DFT results

formula; space group; functional; result
IrNiCu₂Al₄; Cmmm; SevenNet-0 (machine-learned potential); "unit cell volume 211.0 Å³; number of atoms in the cell 16"
In₄Sb₂AsP; P4̄2m; PET-OMAD-S (machine-learned potential); "unit cell volume 244.1 Å³; number of formula units Z 1"
MgY3Al2; P4/mmm; PET-OMat-S (machine-learned potential); unit cell volume (6 atoms) 147.9 Å³
Ta₃B; P2/m; r2SCAN; "unit cell volume 1172 Å³; number of atoms in the cell 80; volume per atom 14.65 Å³"